1. Fr2HgCl2F2 (space group I4/mmm): r²SCAN+rVV10 splitting of the top two valence bands 0.44 eV